AM05 run on Ni2NCl (space group P3m1) finished: unit cell volume = 50.67 Å³, number of atoms in the cell = 4, volume per atom = 12.67 Å³
r2SCAN+rVV10 run on SnGa2Se3 (space group R3m) finished: unit cell volume (hexagonal axes, Z = 3) = 485.8 Å³, volume per atom = 26.99 Å³
PBE run on ScIn3O6 (space group R3) finished: unit cell volume (hexagonal axes) = 388.7 Å³, number of atoms in the cell = 30, volume per atom = 12.96 Å³
r2SCAN run on TiPbTeO6 (space group P312) finished: unit cell volume (Z = 1) = 126.7 Å³
r2SCAN run on PdHf2N (space group R3m) finished: unit cell volume (hexagonal axes) = 181.7 Å³, number of atoms in the cell = 12
PBEsol run on AlSc3C4 (space group Immm) finished: unit cell volume (16 atoms) = 181.1 Å³, volume per atom = 11.32 Å³
PBEsol run on Ni3IrCo2GeSi5 (space group Pmm2) finished: unit cell volume = 141.8 Å³, number of atoms in the cell = 12, volume per atom = 11.82 Å³
PBEsol run on OsGeSi (space group P4mm) finished: unit cell volume = 46.02 Å³, number of atoms in the cell = 3
HSE06+D3 run on Cu2OsTi8Te (space group P-1) finished: unit cell volume (24 atoms) = 361.7 Å³
PET-OMAD-S (machine-learned potential) run on Pb4SrSe2S3 (space group Immm) finished: unit cell volume (Z = 2) = 542.2 Å³
PET-OMAD-S (machine-learned potential) run on W6Nb (space group Fmmm) finished: unit cell volume (28 atoms) = 446.1 Å³
PBEsol run on SnBe2SiPAs3 (space group P1) finished: unit cell volume (8 atoms) = 157.8 Å³
SevenNet-0 (machine-learned potential) run on PbZrP2O8 (space group P-3m1) finished: unit cell volume = 177.3 Å³, number of atoms in the cell = 12, volume per atom = 14.77 Å³
r2SCAN run on Pd4Sr2P3 (space group I-4m2) finished: unit cell volume (18 atoms) = 342.7 Å³
vdW-DF2 run on SrAs3 (space group C2/m) finished: unit cell volume = 460.5 Å³, number of atoms in the cell = 16
SevenNet-l3i5 (machine-learned potential) run on BaMnWSnO6 (space group F-43m) finished: unit cell volume (40 atoms) = 563.0 Å³